Calculated properties

Formula	Space group	Method	Result
Hf₂C	R3̄m	mBEEF	volume of the conventional unit cell (hexagonal axes, 9 atoms) 143.4 Å³; volume per atom 15.93 Å³
Na3HF2	P-3m1	SOGGA11	volume of the conventional unit cell (Z = 1) 93.32 Å³; volume per atom 15.55 Å³
CaScLi₂Ga₂	P3̄m1	GGA-PBEsol	volume of the conventional unit cell 120.8 Å³; number of atoms in the cell 6; volume per atom 20.13 Å³
Cu₂ReO₅	C2/m	r²SCAN	volume of the conventional unit cell 434.9 Å³; number of atoms in the cell 32
Zr₂VC	P6̄m2	HISS	volume of the conventional unit cell (Z = 2) 127.7 Å³
SrGe2Te3	P-3m1	rVV10+SOC	volume of the conventional unit cell 189.7 Å³; number of atoms in the cell 6
ScCd2BiO6	R3	DFT-LDA	volume of the conventional unit cell (hexagonal axes, Z = 3) 379.7 Å³
cadmium monoantimonide (CdSb)	Pbca	HSEsol	volume of the conventional unit cell 451.5 Å³; number of formula units Z 8
LiMgP	P6₃mc	GGA-PBEsol	volume of the conventional unit cell (Z = 2) 106.9 Å³
ordered Hf₀.₂Zr₀.₈N	I4/m	r²SCAN	volume of the conventional unit cell (20 atoms) 239.2 Å³
InTiAl₂Sb₄	I4̄	PET-OMat-S (machine-learned potential)	volume of the conventional unit cell (16 atoms) 515.6 Å³; volume per atom 32.22 Å³
RuO2	P42/mnm	r²SCAN	volume of the conventional unit cell 62.35 Å³; number of atoms in the cell 6; volume per atom 10.39 Å³
GaCr₃Se₅	C2/m	r²SCAN	volume of the conventional unit cell 799.9 Å³; number of atoms in the cell 36
ZrTiW2N2	Amm2	PET-MAD-S 1.6 (machine-learned potential)	volume of the conventional unit cell 156.6 Å³; number of formula units Z 2
TlS₂Cl₄	P1	r2SCAN+rVV10	volume of the conventional unit cell (Z = 2) 407.8 Å³
In₂GaN₃	P3m1	PET-OMAD-S (machine-learned potential)	volume of the conventional unit cell 84.84 Å³; number of atoms in the cell 6